Q: What does r2SCAN+rVV10 give for uranyl tellurite (Imma)?
A: The cell volume V is 451.9 Å³, the number of formula units Z is 4 and the volume per atom is 16.14 Å³.

Task: estimate the MACE-MPA-0 (machine-learned potential) result for Rb2AgInBr4 (P2/m).
Answer: cell volume V 305.6 Å³ and number of formula units Z 1

Task: estimate the r²SCAN result for Rb2ThAu2Te4 (C2/m).
Answer: cell volume V 659.5 Å³ and number of atoms in the cell 18

Task: estimate the PET-OMAD-S (machine-learned potential) result for Au4O3S3 (C2).
Answer: cell volume V (20 atoms) 333.5 Å³ and volume per atom 16.68 Å³

Task: estimate the MACE-MPA-0 (machine-learned potential) result for RbKO6 (C2/m) (remark: doubtful: it relaxed to a cell whose proportions differ from the given one's by over 8%).
Answer: cell volume V (16 atoms) 302.3 Å³

Task: estimate the MACE-MPA-0 (machine-learned potential) result for In2Al2SbAs3 (P-4m2).
Answer: cell volume V (8 atoms) 220.9 Å³

Task: estimate the GGA-PBEsol result for monoclinic gallium telluride.
Answer: cell volume V 716.9 Å³ and number of formula units Z 12

Task: estimate the GGA-PBEsol result for Co3Si (Cmcm).
Answer: cell volume V 165.3 Å³ and number of formula units Z 4

Q: What does r²SCAN give for GaAl5P3As3 (P3m1)?
A: The cell volume V (12 atoms) is 259.6 Å³ and the volume per atom is 21.63 Å³.

Q: What does PET-OMat-S (machine-learned potential) give for NaAgHgGeSSe3 (P1)?
A: The cell volume V (8 atoms) is 220.8 Å³ and the volume per atom is 27.60 Å³.

Task: estimate the r2SCAN+D3(BJ) result for Al2Te2ClI (P1).
Answer: cell volume V 208.4 Å³, number of formula units Z 1 and volume per atom 34.73 Å³

Task: estimate the PET-OMat-S (machine-learned potential) result for Li2La2GaSi2 (Cmc21).
Answer: cell volume V 608.3 Å³ and number of formula units Z 4

Task: estimate the MACE-MPA-0 (machine-learned potential) result for La5AgS8 (I-4).
Answer: cell volume V 664.1 Å³ and number of atoms in the cell 28

Q: What does r²SCAN give for La3Se2S (Immm)?
A: The cell volume V (Z = 2) is 329.0 Å³.

Task: estimate the r²SCAN result for Al3NPAs (Imm2).
Answer: cell volume V 204.8 Å³ and number of formula units Z 2

Q: What does r²SCAN give for BSO4F (R3)?
A: The cell volume V (hexagonal axes, Z = 3) is 260.6 Å³.

Q: What does r2SCAN+D3(BJ) give for Y2H2FBr3 (P3m1)?
A: The cell volume V is 153.7 Å³, the number of atoms in the cell is 8 and the volume per atom is 19.21 Å³.

Q: What does SOGGA give for TiVN (P4/nmm)?
A: The cell volume V (6 atoms) is 64.38 Å³.

Q: What does GGA-PBEsol give for cubic CuTi2S4?
A: The cell volume V is 967.0 Å³, the number of atoms in the cell is 56 and the volume per atom is 17.27 Å³.

Task: estimate the GGA-PBEsol result for HfNiGe2Si2 (F222).
Answer: cell volume V 363.8 Å³ and number of formula units Z 4

Q: What does LDA give for L12 Pd3Au (Pm-3m)?
A: The cell volume V is 58.87 Å³, the number of atoms in the cell is 4 and the volume per atom is 14.72 Å³.

Task: estimate the r2SCAN+rVV10 result for Ca3Pd2H7 (Immm).
Answer: cell volume V 271.2 Å³ and number of atoms in the cell 24

Q: What does r2SCAN+D4 give for GeSi4Cl2 (P-3m1)?
A: The cell volume V is 325.9 Å³ and the number of atoms in the cell is 14.

Task: estimate the r2SCAN+U result for Cu2FeO4 (Pm).
Answer: cell volume V (28 atoms) 286.4 Å³ and volume per atom 10.23 Å³

Task: estimate the r²SCAN result for SnSi4O(AsO4)6 (R3).
Answer: cell volume V (hexagonal axes, 108 atoms) 1509 Å³

Q: What does rigid-ion Morse (force field) give for CaNiO2 (R-3m) (remark: doubtful: it relaxed to a cell whose proportions differ from the given one's by over 8%)?
A: The cell volume V (hexagonal axes, 12 atoms) is 135.8 Å³ and the volume per atom is 11.32 Å³.

Q: What does LDA give for ScBN2 (Pmn2_1)?
A: The cell volume V (8 atoms) is 67.30 Å³ and the volume per atom is 8.412 Å³.

Task: estimate the GGA-PBEsol result for CdZn2OTe2 (Imm2).
Answer: cell volume V (12 atoms) 274.9 Å³ and volume per atom 22.91 Å³

Task: estimate the GGA-PBEsol result for ordered Sc0.5Ga0.5N (R-3m).
Answer: cell volume V (hexagonal axes, 12 atoms) 123.6 Å³

Task: estimate the r2SCAN+D4 result for PSCl3 (P6_3mc).
Answer: cell volume V 302.0 Å³ and number of atoms in the cell 10

Q: What does r²SCAN give for YMgGe (P-62m)?
A: The cell volume V is 198.7 Å³, the number of atoms in the cell is 9 and the volume per atom is 22.08 Å³.

Q: What does rev-vdW-DF2 give for TePBr (P3m1)?
A: The cell volume V (Z = 1) is 79.61 Å³ and the volume per atom is 26.54 Å³.